SnSi₆C in Pm
functional: WC
unit cell volume (Z = 1): 147.1 Å³

NbSn₂Bi in Fmmm
functional: r2SCAN+rVV10
unit cell volume: 846.7 Å³
number of atoms in the cell: 32
volume per atom: 26.46 Å³

Au₃Ag₂ in P4/mmm
functional: PET-OMat-S (machine-learned potential)
volume of the unit cell: 180.1 Å³
number of formula units Z: 2

IrPtBe₄ in F222
functional: DFT-r2SCAN
unit-cell volume: 245.8 Å³
number of formula units Z: 4

calcium metagermanate perovskite in Pnma
functional: DFT-r2SCAN
unit cell volume: 207.1 Å³
number of atoms in the cell: 20
volume per atom: 10.36 Å³

Ga₅AlN₆ in Cm
functional: GFN1-xTB (tight binding)
conventional cell volume (24 atoms): 308.4 Å³

AgPd2AuSb2 in P3m1
functional: DFT-PBEsol
cell volume V (6 atoms): 109.0 Å³

Zn₄SSe₃ in Pm
functional: DFT-PBE
unit cell volume: 182.5 Å³
number of formula units Z: 1
volume per atom: 22.81 Å³

CoAg₂Zn₅ in I4/mmm
functional: DFT-r2SCAN
unit-cell volume (16 atoms): 227.4 Å³

AgZnInSe₃ in Cm
functional: r2SCAN+rVV10
cell volume: 309.1 Å³
number of formula units Z: 2

211 MAX phase Ta₂AlC
functional: DFT-PBEsol
cell volume V (8 atoms): 113.1 Å³

MoSi in Cmmm
functional: MACE-MPA-0 (machine-learned potential)
volume of the unit cell (4 atoms): 56.97 Å³
volume per atom: 14.24 Å³

TiNbMoCo in Imm2
functional: DFT-r2SCAN
volume of the unit cell: 120.0 Å³
number of atoms in the cell: 8

MgAl in R3̄m
functional: DFT-r2SCAN
volume of the conventional unit cell (hexagonal axes): 114.6 Å³
number of formula units Z: 3

silver tetrachloroaluminate in I4̄
functional: r2SCAN+rVV10
cell volume V: 318.5 Å³
number of atoms in the cell: 12

Ru₈Si in C2/m
functional: MACE-MPA-0 (machine-learned potential)
unit cell volume: 249.0 Å³
number of atoms in the cell: 18
volume per atom: 13.83 Å³

Ag₃AsO₃ in R3c
functional: DFT-PBEsol
unit cell volume (hexagonal axes): 580.3 Å³
number of atoms in the cell: 42

BaCaBe₄N₄ in Cccm
functional: r2SCAN+rVV10
unit cell volume: 476.8 Å³
number of formula units Z: 4

Mg3O2Se in Cc
functional: DFT-HSE06
volume of the conventional unit cell (Z = 4): 369.0 Å³

LaPdH₄ in Cmcm
functional: DFT-PBEsol
unit-cell volume: 246.2 Å³
number of atoms in the cell: 24

Ta₈CP₃ in P422
functional: DFT-r2SCAN
unit cell volume (Z = 1): 179.4 Å³

Ca₂Pd₂Sb in Immm
functional: DFT-r2SCAN
conventional cell volume: 225.6 Å³
number of formula units Z: 2

AuCrSe₄ in P2/m
functional: DFT-r2SCAN
unit-cell volume (6 atoms): 136.2 Å³

KClF₂ in P6₃/mmc
functional: DFT-HSE06
conventional cell volume: 186.9 Å³
number of formula units Z: 2